r2SCAN+rVV10 run on TbAs3Te6 (#11) (remark: 4f moments left out) finished: net magnetization = 0.00 Bohr magnetons per atom
r2SCAN shifted to the HSE06 gap run on Zn4Se3S (R3m) finished: RI (long-wavelength limit) = 2.42, high-frequency dielectric constant = 5.86, refractive index at a wavelength of 589 nm = 2.57, long-wavelength Δn = 0.002, birefringence at 589 nm = 0.001, absorption threshold for vertical transitions at α = 1 μm⁻¹ = 2.54 eV
r2SCAN run on BaMo2O5(SeO3)2 (#36), 300 K finished: cubic anharmonicity of the forces at classical thermal amplitudes as a percentage of the harmonic term = 15
r2SCAN run on ScMg2ZrCu2Au2 (#115) finished: absorptive part of the interband relative permittivity at 0.5 eV = 72, absorptive part of the interband relative permittivity at 0.75 eV = 47, absorptive part of the interband relative permittivity at 1 eV = 27, absorptive part of the interband relative permittivity at 1.25 eV = 20, absorptive part of the interband relative permittivity at 1.5 eV = 14, absorptive part of the interband relative permittivity at 2 eV = 11
r2SCAN+U+rVV10 shifted to the HSE06 gap run on MnSO3·3H2O (P21/c) finished: index of refraction at 589 nm approximately perpendicular to the bc-plane = 1.62, b-axis refractive index at 589 nm = 1.64, n (λ = 589 nm, E at 7° to c) = 1.67; vs measured: MnSO3(H2O)3 (gravegliaite, Pnma): refractive index = 1.636 (single crystal, at 589 nm, greatest principal value)
r2SCAN run on LaIr2GeAs (P4/nmm) finished: unscreened intraband plasma energy = 3.55 eV, lowest bare plasma energy over all polarisations = 2.31 eV, lowest bulk plasmon energy = 16.74 eV, fraction of incident sunlight absorbed by an opaque specimen = 49 %, luminous transmittance of a 10 nm thick film = 32 %, width of the energy range where the principal components of Re ε differ in sign = 0.00 eV
r2SCAN run on Cu2GaTe2S (#9) finished: average net Bader charge per Cu atom = 0.38 e, average net Bader charge per Ga atom = 0.83 e, average net Bader charge per Te atom = -0.37 e, average net Bader charge per S atom = -0.84 e
r2SCAN + SOC run on InSe3 (#1) (remark: The undoped crystal's own electrons and holes change the coefficient by 10 μV/K or more up to 10¹⁹ per cm³ at 900 K, and the second set's often at heavier doping and lower temperature too. Those values, of which some even have their sign reversed, hang on the gap, and on giving electrons and holes the same relaxation time. r2SCAN usually makes a gap too narrow. HSE06 gives these bands a gap of 1.40 eV) finished: undoped electrical conductivity over relaxation time at 600 K = 0.0014 ×10¹⁸ per Ω m s, undoped electrical conductivity over relaxation time at 900 K = 0.044 ×10¹⁸ per Ω m s